Computed values

| Crystal | Space group | Case | Functional | Remark | Result | observed |
|---|---|---|---|---|---|---|
| F-43m GaP(100) on Fm-3m MgSe(100) | - | - | r2SCAN+rVV10 | - | ideal work of separation (W_sep) 0.957 J m⁻²; minimum atom–atom distance between film and substrate 2.66 Å; interface dipole Δ 0.690 eV | - |
| Al2MnTe4 | I-42m | - | r2SCAN+rVV10 | - | calculated smallest direct gap 1.72 eV; calculated energy gap including spin-orbit interaction 1.24 eV | - |
| FeCr3Mo2 | R-3m | pressure: 8 GPa | HSE06 | without LO-TO splitting | maximum zone-center phonon frequency (no LO-TO splitting) 379 1/cm | - |
| Au9Pd2Sr3 | Immm | - | r2SCAN | - | mean imaginary part of the interband dielectric function from 800 to 2500 nm 28 | - |
| Y4CaS7 | Cm | evaluated at temperature T = 300 K | r2SCAN | - | lattice thermal conductivity along the a axis 1.5 W/mK; phonon thermal conductivity along b 1.9 W/mK; LTC along the c-axis 1.2 W/mK | - |
| TaScP2 | R-3m | - | r2SCAN | - | resistivity–mean free path product in the basal plane 13.64 10⁻¹⁶ Ω m²; ρ0λ along c 23.78 10⁻¹⁶ Ω m² | - |
| PtAcCsO3 | C2/m | - | r2SCAN | - | hole effective mass along b 0.96 mₑ; hole effective mass along the c axis 11 mₑ | - |
| BiAu10Ba | Pmmm | - | r2SCAN | - | Ba 5p electron count per atom (filled states) 6.0; barycentre of the filled part of the Ba 5p band referenced to the Fermi energy -13.69 eV; Au 5d electron count per atom (filled states) 9.8; barycentre of the filled part of the Au 5d band referenced to the Fermi energy -4.31 eV; Bi 6s electron count per atom (filled states) 2.0; barycentre of the filled part of the Bi 6s band referenced to the Fermi energy -10.92 eV | - |
| glassy IZO (In:Zn = 55:45) | - | - | r2SCAN with HSE06's shift | a learned potential made the glass | index of refraction at 633 nm 2.162 | - |
| MnCaSrTe3 | Cmcm | - | r2SCAN | - | T_MFA 173 K; asymptotic Curie temperature -220 K | - |
| β-Si3N4 | P6_3/m | O_N-Hf_Si complex | HSE06 | some electrons of Hf_Si(-2) may be the host's own; the host may rearrange around O_N(-1) | binding energy for Hf_Si^2- + O_N^- → (Hf_Si–O_N)^3- (positive = bound) 1.94 eV | - |
| AuPdNiTi | I-4m2 | - | r2SCAN | - | main component Vzz of the EFG tensor at Ti -0.44 ×10²¹ V/m²; Ti quadrupolar asymmetry parameter ηQ 0.00; unsigned quadrupole coupling constant (QCC) of Ti 2.60 MHz; highest-frequency Ti NQR line 0.557 MHz; main component Vzz of the EFG tensor at Ni 0.54 ×10²¹ V/m²; Ni quadrupolar asymmetry parameter ηQ 0.00 | - |
| AlBN2 | R3m | pressure: 5 GPa | r2SCAN | - | lowest q = 0 optical phonon frequency ν_opt (minus sign if imaginary) 164.7 1/cm; average κL at 300 K 48.81 W/mK; κL perpendicular to c at 300 K 53.67 W/mK; lattice thermal conductivity (κxx + κyy + κzz)/3 at 300 K with one isotope per element 49.80 W/mK | - |
| CsNO3 | R3m | - | r2SCAN+rVV10 | - | mass per unit volume 3.63 g/cm^3; ΔE vs. competing phases 23 meV atom⁻¹; cohesive energy per atom 3.94 eV per atom | CsNO3 (P31): density = 3685 kg/m³ (298 K) |
| PdHfSi | Pnma | - | HSE06 + spin-orbit coupling | - | 300 K conductivity-to-relaxation-time ratio (undoped) 23 ×10¹⁸ per Ω m s; 600 K conductivity-to-relaxation-time ratio (undoped) 27 ×10¹⁸ per Ω m s; 900 K conductivity-to-relaxation-time ratio (undoped) 33 ×10¹⁸ per Ω m s | - |
| Sc2Ir5InB2 | P4/mbm | - | r2SCAN | - | mean Sc Bader volume 9.7 Å3; mean Ir Bader volume 18.8 Å3; mean In Bader volume 13.8 Å3; mean B Bader volume 6.6 Å3 | - |
| Ca4N2Se | Cmcm | - | PBEsol | - | lowest q = 0 optical phonon frequency ν_opt (minus sign if imaginary) 74.82 1/cm | - |
| thortveitite-type Sc2Ge2O7 | C2/m | - | HSE06 | - | clamped-ion dielectric permittivity ε(∞) 3.36; n 1.83; birefringence 0.042; reflectance R (hν < Eg) 0.087; αe 14.4 Å³ per formula unit | refractive index = 1.847 |
| Nb2CoO6 | Pbcn | - | r2SCAN+U | - | DOS effective mass md* of the conduction band 2.9 mₑ; conduction band effective density of states Nc at 300 K 1.2e+20 per cm³; energy separation to the next conduction band of the same spin 0.00 eV; energy separation to the opposite-spin conduction band minimum 0.23 eV; effective mass of holes 5.2 mₑ; valence-band density-of-states effective mass 2.5 mₑ | - |
| perovskite MnRbF3 | Pm-3m | - | r2SCAN+U | - | net spin moment 0.00 μB/atom | - |
| SnRh4Mn3 | I4/mmm | - | r2SCAN | - | shear elastic modulus 90.2 GPa; modulus of elasticity 231 GPa; Poisson's ratio 0.28; mass per unit volume 9.85 g/cm^3; modulus of hydrostatic compression 176 GPa; universal elastic anisotropy index 0.25 | - |
| PdAgZnAl | P4/nmm | - | PBEsol | doubtful | energy relative to the ordered F-43m structure -14.46 meV atom⁻¹ | - |
| ZrTaC | C2/m | - | r2SCAN | - | mean Zr Bader volume 14.4 Å3; mean Ta Bader volume 19.1 Å3; mean C Bader volume 12.6 Å3 | - |
| YScO2S | P4mm | at 300 K | r2SCAN | - | lattice thermal conductivity along the a axis 16 W/mK; phonon thermal conductivity along b 16 W/mK; LTC along the c-axis 10 W/mK | - |